* Sr5Zn3 [P4/mmm]: r2SCAN energy of the highest-frequency phonon mode 15 meV
* Sc3RuPt2Ga3 [P-62m]: r2SCAN energy of the highest-frequency phonon mode 34 meV